Q: What does r2SCAN+D3(BJ) give for a RuPt$_{4}$Pd(110) slab (space group P4/mmm) (thickness t = 7.7 Å)?
A: The theoretical band gap is 0.00 eV.

Q: What does HSE06 give for Ca2PdF6 (space group Cmce)?
A: The theoretical band gap is 3.78 eV.